Task: estimate the PBE result for L10 NiPt (P4/mmm) (remark: doubtful).
Answer: unit cell volume 26.78 Å³ and number of formula units Z 1

Q: What does r2SCAN give for Zr$_2$V$_3$Ir (R$\bar{3}$m)?
A: The unit cell volume (hexagonal axes) is 297.1 Å³ and the number of atoms in the cell is 18.

Q: What does PBEsol give for Co$_5$Al$_4$Si (P4/mmm)?
A: The cell volume is 110.8 Å³ and the number of atoms in the cell is 10.

Q: What does r2SCAN give for Ti$_7$TcO$_{16}$ (P2$_1$/m)?
A: The unit cell volume (48 atoms) is 553.0 Å³.

Q: What does r2SCAN give for SnGe$_2$S$_6$ (C2/c)?
A: The conventional cell volume (Z = 4) is 911.0 Å³.

Task: estimate the MEAM (force field) result for SiC$_3$ (P$\bar{4}$m2).
Answer: unit cell volume (Z = 1) 27.87 Å³

Q: What does CHGNet 0.3.0 (machine-learned potential) give for CdZnSSe (P3m1)?
A: The volume of the unit cell is 297.5 Å³, the number of formula units Z is 3 and the volume per atom is 24.79 Å³.

Task: estimate the r2SCAN result for ZrCuAl (Imma).
Answer: unit-cell volume 194.9 Å³ and number of formula units Z 4

Task: estimate the r2SCAN result for TlAsP$_2$Se$_6$ (P2$_1$).
Answer: volume of the conventional unit cell (Z = 2) 563.6 Å³

Task: estimate the r2SCAN result for MgFe2O4 (R-3m).
Answer: unit-cell volume (hexagonal axes) 888.7 Å³ and number of atoms in the cell 84

Task: estimate the PBE result for Na$_2$CoFeF$_6$ (C2/m).
Answer: volume of the conventional unit cell (20 atoms) 242.2 Å³

Q: What does PBEsol give for ReO3-type uranic oxide?
A: The conventional cell volume is 70.34 Å³ and the number of atoms in the cell is 4.

Task: estimate the PET-OMat-S+D3(BJ) (machine-learned potential) result for CdIn$_2$SeTe$_3$ (P1).
Answer: unit cell volume 232.5 Å³, number of atoms in the cell 7 and volume per atom 33.22 Å³

Task: estimate the PET-OMat-S (machine-learned potential) result for HfTiW$_2$N$_4$O$_4$ (Cm).
Answer: cell volume 325.6 Å³ and number of formula units Z 2

Task: estimate the HISS result for CdCrF$_6$ (R$\bar{3}$).
Answer: volume of the unit cell (hexagonal axes, 24 atoms) 355.3 Å³

Task: estimate the PET-OMat-S (machine-learned potential) result for SnSi$_{11}$ (Cm).
Answer: unit-cell volume 515.1 Å³ and number of formula units Z 2

Q: What does r2SCAN+U give for V$_2$O$_3$F (Imma)?
A: The unit cell volume (24 atoms) is 252.0 Å³.

Q: What does SCAN give for chromium diarsenide (P$\bar{6}$m2)?
A: The unit cell volume is 50.46 Å³, the number of formula units Z is 1 and the volume per atom is 16.82 Å³.

Task: estimate the r2SCAN result for Rh$_3$Si (Pnma).
Answer: unit cell volume 213.4 Å³ and number of formula units Z 4

Task: estimate the PET-OMAD-S (machine-learned potential) result for CdBe$_2$S$_3$ (I$\bar{4}$m2).
Answer: volume of the conventional unit cell 206.4 Å³ and number of atoms in the cell 12

Task: estimate the PBEsol result for Zr$_3$Co (Cmcm).
Answer: conventional cell volume (16 atoms) 304.3 Å³

Task: estimate the PET-OMat-S (machine-learned potential) result for LaVNiP$_2$ (I$\bar{4}$m2).
Answer: unit cell volume 172.8 Å³, number of formula units Z 2 and volume per atom 17.28 Å³

Task: estimate the r2SCAN result for HfCrAuSi2 (I-4m2).
Answer: cell volume (10 atoms) 161.1 Å³

Task: estimate the r2SCAN result for Sr2IrSiSe6 (P21).
Answer: conventional cell volume 2156 Å³ and number of formula units Z 8